Calculated properties

## melt-quenched amorphous Hf-Si-O-N (cation ratio Hf:Si = 79:21, N/(N+O) = 0.07)
r²SCAN+rVV10 results
remark: a learned potential made the glass; this method failed its lab check; its conductivities tend to be low
κAF(100 K): 0.369 W/(m·K)
κAF(150 K): 0.504 W/(m·K)
κAF(200 K): 0.608 W/(m·K)
κAF(250 K): 0.686 W/(m·K)
κAF(400 K): 0.818 W/(m·K)
κAF(500 K): 0.861 W/(m·K)